Calculated properties

Calculations on Cs2InH5 in P4/mmm with vdW-DF3-opt1 yield a bulk elastic modulus of 18 GPa.
With DFT (r2SCAN), we obtain for the chromium nitride Cr4N in I41md, No. 109 a bulk elastic modulus of 115 GPa.